| compound | space group | functional | undoped carriers of each sign (300 K) [per cm³] | undoped carriers of each sign (600 K) [per cm³] | undoped carriers of each sign (900 K) [per cm³] |
|---|---|---|---|---|---|
| CdSnGeAsP | P1 | HSE06 with spin–orbit coupling | 3.3e+18 | 1.5e+19 | 3.5e+19 |